Simulation summary

Calculations on PdN2F3 (C2/m, No. 12) with r²SCAN+rVV10 yield a 4d-projected electron count per Pd site in the occupied bands of 7.9, an occupied Pd 4d band center relative to the valence band maximum of -3.33 eV, a 2p-projected electron count per N site in the occupied bands of 3.0, an occupied N 2p band center relative to the valence band maximum of -6.19 eV, a 2p-projected electron count per F site in the occupied bands of 5.6 and an occupied F 2p band center relative to the valence band maximum of -3.72 eV.

With r²SCAN+rVV10, we obtain for C9H12N2O6 (P1, No. 1) an electron effective mass of 11.00 m0.

Calculations on KNaMn2F6 (Cm) with r²SCAN+U yield a computed electronic band gap of 3.9 eV.

Calculations on Ti3CP (Cmcm) with DFT (r2SCAN) yield a real permittivity ε′ at 633 nm of 1.5 and a dielectric loss factor ε″ at 633 nm wavelength of 20.

With r²SCAN+rVV10, we obtain for the bismuth copper sulfide BiCuS2 (Pnma, No. 62) a r2SCAN-BTE phonon thermal conductivity at 300 K, maximised over all directions of 4.30 W m-1 K-1.

With r²SCAN+rVV10, we obtain for the barium manganese antimonide BaMn2Sb2 (I4/mmm, No. 139) a vibrational contribution to the free energy at 50 K of 21 meV per atom, a vibrational contribution to the free energy at 100 K of 15 meV per atom, a vibrational contribution to the free energy at 200 K of -12 meV per atom, a vibrational contribution to the free energy at 298 K of -51 meV per atom, a vibrational contribution to the free energy at 600 K of -212 meV per atom and a vibrational contribution to the free energy at 1000 K of -487 meV per atom.

With DFT (r2SCAN), we obtain for epsilon-Ag3Sn (Pmmn) an a-axis plasma energy of 7.1 eV, a Drude plasma frequency along b of 6.4 eV and a plasma energy along the c axis of 6.2 eV.

With DFT (LDA), we obtain for InAl3P3N (Pmm2, No. 25) a computed Eg^dir of 0.912 eV.

Calculations on the rubidium iridium oxide RbIrO3 (Cmcm, No. 63) with DFT (r2SCAN) yield a magnetic moment of 0.0 μB per atom.

Calculations on a sheet of NbReS4 (P-1) (2 layers) with rVV10 yield a cleaving energy of 0.5 J/m².

Calculations on a Ca antisite on the Ti site (Ca_Ti) in orthorhombic calcium titanium oxide with r²SCAN with HSE06 band edges (remark: further charges may be stable; By its imaginary polar vibration the perfect crystal would distort at 0 K, and these numbers are for the undistorted form) yield a ZPL energy for electron capture by the -1 charge state of 3.03 eV, a Franck–Condon shift for electron capture at charge -1 of 1.30 eV, an average vibrational quantum for electron capture by a centre of charge -1 of 63 meV, a lower-bound estimate of the Huang–Rhys parameter S for electron trapping in charge state -1 of 20.6, a classical NMP barrier (e⁻ capture, initial charge state -1) of 0.58 eV and a PL peak position for radiative electron capture by the -1 charge state of 1.73 eV.

Calculations on intermetallic Ba2Pt5Cu5 (Pmmm, No. 47) with DFT (r2SCAN) yield a magnetic moment of 0.0 μB per atom.

Calculations on the rubidium potassium lead bromide Rb3K3PbBr8 (R-3m, No. 166) with r²SCAN+rVV10 yield an E_above_hull of 18 meV per atom, an E_coh of 3.14 eV/atom, a calculated density of 3.42 g/cm^3 and a SOC-corrected formation energy of -1.771 eV/atom.

With r²SCAN + SOC, we obtain for electrons in the conduction band of rubidium copper bromide RbCu2Br3 (Cmcm, No. 63) a thermopower at 900 K for a doping level of 1e+18 cm⁻³ of -496 μV/K, a thermopower at 900 K for a doping level of 1e+19 cm⁻³ of -301 μV/K and a thermopower at 900 K for a doping level of 1e+20 cm⁻³ of -128 μV/K.

With r²SCAN+U, we obtain for Fe15O16 (C2/m) a volume per atom of 11 A^3/atom.

Calculations on the zirconium copper germanide Zr2CuGe4 (Cmcm, No. 63) with DFT (r2SCAN) yield a volume per atom of 17 A^3/atom.

Calculations on Al on Si's site in orthorhombic BeSiN2 (Pna21) (in the growth that favours it most) with r²SCAN with HSE06 band edges (remark: further charges may be stable) yield a ΔHf (EF = E_VBM + Eg/2) of 0.27 eV.

Calculations on the cubic Mg2GeO4(111)/orthorhombic MgNb2O6(100) interface with r²SCAN+rVV10 yield an interfacial work of separation of 3.25 J/m², a minimum distance across the interface d_min of 1.93 angstrom and an interface dipole barrier of -0.0306 eV.

Calculations on a pair made of a substitutional Au impurity and a substitutional Te impurity (Au_Si–Te_Si) in diamond cubic silicon with hybrid DFT (HSE06) (remark: at or just beyond a band edge in HSE06) yield a transition level ε(+2/+1) measured from the VBM of 0.00 eV and a transition level ε(+2/+1) measured down from the CBM of 1.14 eV.

Calculations on KSr4SiS4 (Pban, No. 50) with DFT (r2SCAN) yield an E_f of -2.0 eV/atom.

Calculations on Ba3Gd4O9 (R32) with r²SCAN and HSE06 (remark: has imaginary modes) yield a clamped-ion dielectric permittivity ε(∞) of 3.78, an index of refraction of 1.94, a birefringence of 0.013, a normal-incidence reflectivity from ε∞ of 0.103, an electronic contribution to the polarizability of 32.5 Å³ per formula unit and a frequency of the highest polar LO mode of 644 cm-1.

With r²SCAN+rVV10, we obtain for the potassium bismuth selenide K3BiSe3 (P2_13, No. 198) an rms vibrational amplitude of potassium along a single axis at T = 0 K of 0.066 angstrom, an rms vibrational amplitude of bismuth along a single axis at T = 0 K of 0.040 angstrom and an rms vibrational amplitude of selenium along a single axis at T = 0 K of 0.052 angstrom.

With r²SCAN+rVV10, we obtain for Tl2TeI4Cl2 (C2/m, No. 12) a volume per atom of 36 A^3/atom.

Calculations on intermetallic BaAl2Sn2 (P4/nmm, No. 129) with PET-OMAD-S (machine-learned potential) yield a bulk elastic modulus of 46 GPa.